DFT results

cubic BAs (space group F-43m) by DFT-HSE06 => HSE06 hole DOS mass 0.55 m_0, HSE06 hole complexity factor 2.1, mh* in the lightest direction (HSE06) 0.33 m_0, largest principal hole effective mass (HSE06) 0.33 m_0, minimum vertical separation between the two highest valence bands near the VBM (HSE06) 0.00 eV, assured p-type complexity factor at the HSE06 level 2.1
In3VO7 (space group Cmcm) by HSE06 with spin-orbit coupling where it matters, at 300 K => HSE06 hole DOS mass 2.32 m_0, m*_DOS,e (HSE06) 1.64 m_0